| crystal | space group | theory | result |
|---|---|---|---|
| CdZn3Se4 | Amm2 | r2SCAN | electron-phonon contribution to the band gap temperature coefficient at 300 K (fixed lattice) -0.29 meV/K; fixed-lattice el-ph contribution to ΔE_g(ZPR) -56 meV; explicit electron-phonon contribution to the E_g shift at 300 K (zero-point plus thermal) -121 meV |
| Ba3 Se2 Te1 | Immm, orthorhombic | r2SCAN | bandgap temperature coefficient dE_g/dT at 300 K -0.36 meV/K; band gap ZPR -92 meV; E_g(300 K) − E_g(static lattice) -167 meV; E_g(300 K) − E_g(0 K) -75 meV; orientationally averaged clamped-ion permittivity 5.00 |
| ordered AlSb0.5As0.5 | P-4m2, tetragonal | r2SCAN | electron-phonon contribution to the band gap temperature coefficient at 300 K (fixed lattice) -0.33 meV/K; fixed-lattice el-ph contribution to ΔE_g(ZPR) -57 meV; explicit electron-phonon contribution to the E_g shift at 300 K (zero-point plus thermal) -125 meV |
| ZnGeAsP | I212121 | r2SCAN | lattice dilation term of the bandgap temperature coefficient at 300 K -0.04 meV/K; thermal-expansion term of the zero-point band-gap renormalisation -11 meV; implicit (lattice dilation) shift of E_g at 300 K from its static-lattice value -17 meV |
| Cu2InGaS4 | I-4 | r2SCAN | lattice dilation term of the bandgap temperature coefficient at 300 K -0.11 meV/K; thermal-expansion term of the zero-point band-gap renormalisation -27 meV; implicit (lattice dilation) shift of E_g at 300 K from its static-lattice value -46 meV |
| wurtzite-stannite Cu2CdGeS4 | - | r2SCAN | electron-phonon contribution to the band gap temperature coefficient at 300 K (fixed lattice) -0.16 meV/K; fixed-lattice el-ph contribution to ΔE_g(ZPR) -57 meV; explicit electron-phonon contribution to the E_g shift at 300 K (zero-point plus thermal) -82 meV |
| half-Heusler TiCoSb | - | r2SCAN | electron-phonon contribution to the band gap temperature coefficient at 300 K (fixed lattice) -0.31 meV/K; fixed-lattice el-ph contribution to ΔE_g(ZPR) -72 meV; explicit electron-phonon contribution to the E_g shift at 300 K (zero-point plus thermal) -129 meV |
| roquesite (CuInS2) | - | r2SCAN | electron-phonon contribution to the band gap temperature coefficient at 300 K (fixed lattice) -0.04 meV/K; fixed-lattice el-ph contribution to ΔE_g(ZPR) -35 meV; explicit electron-phonon contribution to the E_g shift at 300 K (zero-point plus thermal) -36 meV |
| CuAu-ordered Ga2SbAs | P-4m2 | r2SCAN | lattice dilation term of the bandgap temperature coefficient at 300 K -0.12 meV/K; thermal-expansion term of the zero-point band-gap renormalisation -20 meV; implicit (lattice dilation) shift of E_g at 300 K from its static-lattice value -42 meV |
| bismuth magnesium indium oxide (BiMg2InO6) | R3, rhombohedral | r2SCAN | electron-phonon contribution to the band gap temperature coefficient at 300 K (fixed lattice) -0.60 meV/K; fixed-lattice el-ph contribution to ΔE_g(ZPR) -366 meV; explicit electron-phonon contribution to the E_g shift at 300 K (zero-point plus thermal) -459 meV |
| Na2BeGeCl6 | R3 | r2SCAN | electron-phonon contribution to the band gap temperature coefficient at 300 K (fixed lattice) -2.81 meV/K; fixed-lattice el-ph contribution to ΔE_g(ZPR) -730 meV; explicit electron-phonon contribution to the E_g shift at 300 K (zero-point plus thermal) -1307 meV |